With DFT (PBEsol), we obtain for BaMg$_{2}$InGa in #107 a room-temperature resistivity of 19 μΩ cm.